compound & symmetry & functional & reflectivity at 450 nm [%] & reflectivity at 550 nm [%] & reflectivity at 633 nm [%] & reflectivity at 650 nm [%] \\
\hline
As1 Ta1 Zr1 & I4/mmm & DFT (r2SCAN) & 51 & 57 & 52 & 53 \\
Co1 Sc3 & Pnma & DFT (r2SCAN) & 56 & 53 & 55 & 55 \\